Calculated properties

Task: estimate the r2SCAN result for SrRh6Sb3As (space group P-6m2).
Answer: As 4s electron count per atom (filled states) 1.6, EF-referenced center of mass of the occupied As 4s partial DOS -12.64 eV, As 4p electron count per atom (filled states) 3.3 and EF-referenced center of mass of the occupied As 4p partial DOS -5.40 eV

Q: What does HSE06 give for triclinic C₂₄H₂₄Cl₂CuN₈O₁₀ (space group P-1)?
A: The calculated band gap Eg is 3.28 eV.